r²SCAN+D4 run on Ta2Nb2C3S2 (space group P-3m1) finished: cell volume V (Z = 1) = 123.2 Å³
PET-OMat-S+D3(BJ) (machine-learned potential) run on RbBr (space group Pm-3m) finished: unit cell volume (Z = 1) = 69.42 Å³